Calculated properties

CaMg3GeN4 [#8], substitutional Li impurity at the Ca site by hybrid DFT (HSE06) (remark: further charges may be stable) → charge-state transition level (0/-) referenced to the VBM 0.47 eV, charge-state transition level (0/-) under the CBM 1.85 eV
GaAlF6 [R-3], Si on Al's site by r²SCAN with HSE06 band edges (remark: further charges may be stable) → charge-state transition level (+/0) referenced to the VBM 7.01 eV, charge-state transition level (+/0) under the CBM 1.92 eV
zinc titanium fluoride (ZnTiF6) [#148], substitutional Li impurity at the Zn site by r²SCAN with HSE06 band edges (remark: further charges may be stable) → charge-state transition level (0/-) referenced to the VBM 1.77 eV, charge-state transition level (0/-) under the CBM 4.77 eV
Mg2GaSbN4 [Pmn21], C on N's site, site 4b at 0.25 0.18 0.61 by DD-RSH-CAM → charge-state transition level (0/-) referenced to the VBM 2.27 eV, charge-state transition level (0/-) under the CBM 0.96 eV
yavapaiite-type BaHf(PO4)2, substitutional Al impurity at the Hf site by hybrid DFT (HSE06) (remark: further charges may be stable) → charge-state transition level (0/-) referenced to the VBM 0.92 eV, charge-state transition level (0/-) under the CBM 5.90 eV
zinc platinum fluoride (ZnPtF6) [#148], F vacancy by DD-RSH-CAM → charge-state transition level (+/0) referenced to the VBM 2.91 eV, charge-state transition level (+/0) under the CBM 4.58 eV, charge-state transition level (0/-) referenced to the VBM 6.00 eV, charge-state transition level (0/-) under the CBM 1.49 eV
Ca5Si2N6 [#12], substitutional Al impurity at the Si site, on the 4i (0.33, 0, 0.43) site by hybrid DFT (HSE06) (remark: further charges may be stable) → charge-state transition level (0/-) referenced to the VBM 0.32 eV, charge-state transition level (0/-) under the CBM 3.40 eV
ScInF4 [C2/c], interstitial F by DD-RSH-CAM → charge-state transition level (+/-) referenced to the VBM 1.79 eV, charge-state transition level (+/-) under the CBM 2.98 eV
strontium niobium nitride (Sr2NbN3) [#15], substitutional Li impurity at the Sr site, 8f lattice site located at 0.24, 0.2, 0.86 by r²SCAN with HSE06 band edges → charge-state transition level (0/-) referenced to the VBM 0.55 eV, charge-state transition level (0/-) under the CBM 2.81 eV
zircon (ZrSiO4), substitutional Al impurity at the Si site complexed with a substitutional La impurity at the Zr site by hybrid DFT (HSE06) → charge-state transition level (-/2-) referenced to the VBM 1.07 eV, charge-state transition level (-/2-) under the CBM 5.38 eV
C10H16N2O7 [P1], H vacancy, site 1a at 0.67 0.71 0.48 by DD-RSH-CAM (remark: further charges may be stable) → charge-state transition level (+/-) referenced to the VBM 2.70 eV, charge-state transition level (+/-) under the CBM 3.56 eV
NASICON-type NaHf2(AsO4)3, substitutional Pr impurity at the Na site by r²SCAN with HSE06 band edges (remark: 4f levels left out) → charge-state transition level (2+/0) referenced to the VBM 3.50 eV, charge-state transition level (2+/0) under the CBM 2.70 eV, charge-state transition level (0/2-) referenced to the VBM 4.09 eV, charge-state transition level (0/2-) under the CBM 2.10 eV
Na4MgTeO6 [#5], O vacancy, 4c site (0.23, 0.48, 0.3) by DD-RSH-CAM (remark: further charges may be stable) → charge-state transition level (2+/+) referenced to the VBM 3.81 eV, charge-state transition level (2+/+) under the CBM 3.17 eV, charge-state transition level (+/0) referenced to the VBM 4.25 eV, charge-state transition level (+/0) under the CBM 2.73 eV
CaTa2O(P4O13)(P2O7) [#12], Ca vacancy by hybrid DFT (HSE06) (remark: further charges may be stable) → charge-state transition level (3+/2+) referenced to the VBM 1.19 eV, charge-state transition level (3+/2+) under the CBM 3.63 eV, charge-state transition level (2+/+) referenced to the VBM 1.37 eV, charge-state transition level (2+/+) under the CBM 3.45 eV, charge-state transition level (+/0) referenced to the VBM 1.53 eV, charge-state transition level (+/0) under the CBM 3.29 eV
rubidium mercury tin telluride (Rb2Hg2SnTe4) [#12], H interstitial by hybrid DFT (HSE06) (remark: further charges may be stable) → charge-state transition level (+/-) referenced to the VBM 0.71 eV, charge-state transition level (+/-) under the CBM 0.03 eV
Zn3TeSe2 [#9], Se-on-Zn antisite, 4a position with (x, y, z) = (0.03, 0.41, 0.02) by hybrid DFT (HSE06) → charge-state transition level (2+/+) referenced to the VBM 0.11 eV, charge-state transition level (2+/+) under the CBM 2.16 eV, charge-state transition level (+/0) referenced to the VBM 0.55 eV, charge-state transition level (+/0) under the CBM 1.72 eV, charge-state transition level (0/-) referenced to the VBM 1.61 eV, charge-state transition level (0/-) under the CBM 0.66 eV
hafnium zirconium oxide (HfZrO4) [#7], substitutional La impurity at the Zr site complexed with a substitutional Y impurity at the Zr site, chemically ordered alloy by hybrid DFT (HSE06) (remark: the host may rearrange around La_Zr–Y_Zr(+1)) → charge-state transition level (+/0) referenced to the VBM 0.68 eV, charge-state transition level (+/0) under the CBM 4.90 eV
wurtzite-derived Mg2SbN3 [#36], Sb-on-Mg antisite by hybrid DFT (HSE06) (remark: further charges may be stable) → charge-state transition level (3+/2+) referenced to the VBM 1.49 eV, charge-state transition level (3+/2+) under the CBM 1.21 eV, charge-state transition level (2+/+) referenced to the VBM 1.53 eV, charge-state transition level (2+/+) under the CBM 1.17 eV, charge-state transition level (+/0) referenced to the VBM 2.66 eV, charge-state transition level (+/0) under the CBM 0.04 eV
B-type Sc2O3 [#12], substitutional Mg impurity at the Sc site, on the 4i (0.47, 0, 0.18) site by r²SCAN with HSE06 band edges → charge-state transition level (0/-) referenced to the VBM 0.81 eV, charge-state transition level (0/-) under the CBM 4.42 eV
c-Si, Ga substitutional complexed with a Ni interstitial by DFT (r2SCAN) (remark: at or just beyond a band edge in HSE06) → charge-state transition level (+/0) referenced to the VBM -0.03 eV
amorphous HfAl2O5, N on O's site, mean over sites by hybrid DFT (HSE06) (remark: this method failed its lab check; a learned potential made the glass) → charge-state transition level (+/0) referenced to the VBM 1.67 eV, charge-state transition level (+/0) under the CBM 4.06 eV, charge-state transition level (0/-) referenced to the VBM 2.13 eV, charge-state transition level (0/-) under the CBM 3.60 eV, charge-state transition level (+/-) referenced to the VBM 1.90 eV, charge-state transition level (+/-) under the CBM 3.83 eV
m-ZrO2, substitutional Ga impurity at the Zr site complexed with a substitutional Ta impurity at the Zr site by PBE0 → charge-state transition level (+/0) referenced to the VBM 0.94 eV, charge-state transition level (0/-) referenced to the VBM 5.21 eV
magnesium mercury zinc sulfide (MgHgZn2S4) [#121], H interstitial by r²SCAN with HSE06 band edges (remark: further charges may be stable) → charge-state transition level (+/-) referenced to the VBM 2.24 eV, charge-state transition level (+/-) under the CBM 0.44 eV
Li2C6H4O8S2·2H2O [P-1], N on O's site, site 2i at 0.11 0.86 0.65 by DD-RSH-CAM (remark: further charges may be stable) → charge-state transition level (+/0) referenced to the VBM 0.58 eV, charge-state transition level (+/0) under the CBM 5.53 eV, charge-state transition level (0/-) referenced to the VBM 2.70 eV, charge-state transition level (0/-) under the CBM 3.40 eV
cadmium zinc oxide (CdZn4O5) [#119], Zn vacancy, reduced coordinates (0, 0, 0.2), position 4e by hybrid DFT (HSE06) (remark: further charges may be stable) → charge-state transition level (2+/-) referenced to the VBM 0.58 eV, charge-state transition level (2+/-) under the CBM 1.30 eV, charge-state transition level (-/2-) referenced to the VBM 1.18 eV, charge-state transition level (-/2-) under the CBM 0.70 eV
In2Si2O7 [#12], Si self-interstitial by DD-RSH-CAM (remark: further charges may be stable) → charge-state transition level (4+/2+) referenced to the VBM 3.88 eV, charge-state transition level (4+/2+) under the CBM 2.65 eV, charge-state transition level (2+/0) referenced to the VBM 5.19 eV, charge-state transition level (2+/0) under the CBM 1.34 eV
kiddcreekite Cu6SnWS8, H interstitial by hybrid DFT (HSE06) → charge-state transition level (+/-) referenced to the VBM 1.23 eV, charge-state transition level (+/-) under the CBM 0.37 eV
barium titanium tin oxide (Ba2TiSnO6) [#225], Ti-on-Sn antisite by hybrid DFT (HSE06) → charge-state transition level (2+/0) referenced to the VBM 0.77 eV, charge-state transition level (2+/0) under the CBM 3.71 eV, charge-state transition level (0/-) referenced to the VBM 3.59 eV, charge-state transition level (0/-) under the CBM 0.89 eV, charge-state transition level (-/2-) referenced to the VBM 4.14 eV, charge-state transition level (-/2-) under the CBM 0.34 eV
YAlTeO6 [#163], Al vacancy by r²SCAN with HSE06 band edges → charge-state transition level (2-/3-) referenced to the VBM 2.60 eV, charge-state transition level (2-/3-) under the CBM 3.04 eV
mercury zinc sulfide (Hg3ZnS4) [#215], substitutional La impurity at the Hg site by hybrid DFT (HSE06) → charge-state transition level (+/0) referenced to the VBM 1.04 eV, charge-state transition level (+/0) under the CBM 0.00 eV
HfAs2O7 [#14], substitutional N impurity at the O site, reduced coordinates (0.46, 0.07, 0.36), position 4e by hybrid DFT (HSE06) (remark: further charges may be stable) → charge-state transition level (0/-) referenced to the VBM 3.09 eV, charge-state transition level (0/-) under the CBM 3.16 eV
monoclinic HfO2, substitutional N impurity at the O site complexed with a Li interstitial by PBE0 (remark: N_O–Li_i(+6) may not be converged; N_O–Li_i(+5) may not be converged) → charge-state transition level (6+/5+) referenced to the VBM 0.95 eV